| Compound | Symmetry | Functional | Result |
|---|---|---|---|
| CaNi3B2 | P6/mmm | r²SCAN | nearest-neighbour bond length d(Ni–B) 2.09 Å; nearest-neighbour bond length d(Ca–B) 2.89 Å |
| MgPd4Al3 | P4/mmm | r²SCAN | nearest-neighbour bond length d(Pd–Al) 2.63 Å; nearest-neighbour bond length d(Mg–Pd) 2.70 Å |
| SrSi2 | P-3m1 | r²SCAN | smallest silicon–silicon separation d_min 2.43 Å; nearest-neighbour bond length d(Sr–Si) 3.17 Å |
| AgPb2PuO6 | R3 | r2SCAN+U | nearest-neighbour bond length d(Pu–O) 2.02 Å; nearest-neighbour bond length d(Ag–O) 2.33 Å; nearest-neighbour bond length d(Pb–O) 2.52 Å |